Calculated properties

Within r2SCAN, Pt2Zn [I4/mmm] is found to have a cell volume V of 87.12 Å³ and a number of atoms in the cell of 6.
LiTaO3 (lithium tantalate) [No. 127] was studied in PBEsol, where its cell volume V (Z = 2) equals 113.1 Å³.